Formula & Symmetry & Case & Functional & Result \\
\hline
Sn(IO3)4 (tin(IV) iodate) & P-1 & oxygen interstitial & r2SCAN+rVV10 with HSE06 band edges & ZPL energy for electron capture by the +1 charge state 2.47 eV; reorganisation energy λ for electron capture by a centre of charge +1 1.15 eV; peak emission energy E_em for electron capture at charge +1 (if radiative) 1.33 eV; emission FWHM at room temperature for electron capture in charge state +1 0.70 eV \\
Na3LiSr2O4 & Cm & - & DFT-PBEsol & lowest zone-centre optic mode frequency (negative when imaginary) 93.87 cm-1; ε_∞ (isotropic average) 3.427; directionally averaged long-wavelength refractive index 1.851 \\
Li3In3RhO8 & R-3m & - & DFT-HSE06 & calculated lowest direct bandgap 1.72 eV \\
BiCu2AlS4 & I-42m & - & r2SCAN shifted to the HSE06 gap + SOC & calculated E_onset − E_g 0.49 eV; absorption threshold for vertical transitions at α = 10 μm⁻¹ 1.76 eV; α_direct at λ = 589 nm 20 per μm; limiting efficiency of a 0.5-micrometre-thick solar cell based on the direct absorption spectrum 17.3 % \\